Computed values

Calculations on MgHgO$_{2}$ [R$\bar{3}$m] with r2SCAN yield a volume per atom of 13.3 Å3/atom.
Calculations on Ho$_{5}$In$_{3}$ [P6$_{3}$/mcm] with r2SCAN yield an ε$_{2}$ at 3 eV excluding the intraband (Drude) term of 6.7 and an ε$_{2}$ at 5 eV excluding the intraband (Drude) term of 9.8.